Li2LaPrO2Se2 [P4mm] by r2SCAN (remark: 4f levels left out) → calculated minimum direct band gap 3.23 eV
ordered ZnSn0.5Si0.5As2 [I-4, No. 82], phosphorus atom occupying a silicon lattice site (P(Si)) by HSE06 → (+1/0) thermodynamic transition level above the valence band edge 1.29 eV, (+1/0) thermodynamic transition level below the conduction band edge 0.08 eV
Na3LiZnTeO6 [C2], at 300 K by r2SCAN → a-axis lattice thermal conductivity of a single 100 nm grain 2.9 W m⁻¹ K⁻¹, grain-interior phonon thermal conductivity parallel to b at 100 nm grain size 2.7 W m⁻¹ K⁻¹, κL along c in a single 100 nm grain 2.5 W m⁻¹ K⁻¹
Zn2TaMg [P4/mmm, No. 123] by r2SCAN → Ta 5d orbital occupancy per atom 4.6, mean energy of the filled tantalum 5d states measured from the Fermi level -2.25 eV, Zn 3d orbital occupancy per atom 9.9, mean energy of the filled zinc 3d states measured from the Fermi level -7.73 eV
Al6WTa [P4/mmm, No. 123] by r2SCAN (remark: metallic, and in good metals electrons carry most of the heat) → Pugh ratio (K/G) 1.53, longitudinal sound velocity vL 6.27 km s⁻¹, vt 3.70 km s⁻¹, vm 4.10 km s⁻¹, ΘD 492 K, κL,min 1.2 W m⁻¹ K⁻¹
Al4Fe8Tb(301) surface [I4/mmm, No. 139] by r2SCAN → γ_surf 2.02 J m⁻²
PbLi2TeO6 [Pnn2, No. 34] by r2SCAN+rVV10 → calculated band-gap energy 1.70 eV
C6H5BKN3 [P-1] by r2SCAN+rVV10 → ΔE_hull 319 meV per atom, cohesive energy of the solid 5.06 eV per atom, theoretical density 1.33 g/cc